K2HOCl (P21/m), -1% strain applied along the [001] axis; r²SCAN; strain energy: 0.212 meV per atom; uniaxial tensile stress (negative in compression): -0.319 GPa
tetragonal BaWO4(001)/orthorhombic CaZrO3(010); r2SCAN+rVV10 with HSE06 band edges; barrier height for holes going from BaWO4 to CaZrO3: -1.17 eV; barrier height for electrons going from CaZrO3 to BaWO4: -0.58 eV
W2MoNiB3 (Cmcm); r²SCAN; worst-axis ρ0λ: 16.1 ×10⁻¹⁶ Ω m²
film of monoclinic BiScO3(010) on tetragonal BaTiO3(110); r2SCAN+rVV10; work per unit area to separate the interface into two free surfaces: 2.04 J m⁻²; shortest interfacial contact distance: 1.92 Å
CuAu6Ge (I4/mmm); r²SCAN; average Bader volume of Cu: 11.3 Å³; average Bader volume of Au: 18.1 Å³; average Bader volume of Ge: 14.0 Å³
Cs2IrTe3O12 (C2/m), evaluated at temperature T = 300 K; r²SCAN; κph ∥ a: 3.5 W m⁻¹ K⁻¹; κL along b: 4.1 W m⁻¹ K⁻¹; phonon thermal conductivity parallel to c: 3.7 W m⁻¹ K⁻¹
ordered Mg0.75Hg0.25Te (P-43m), pressurized to 6 GPa; HSE06; mean atomic volume: 30.2 Å³/atom
Ta2W2O11 (R-3m), two-dimensional (2D) nanosheet, 1-layer; PBEsol; VBM depth below vacuum: 8.85 eV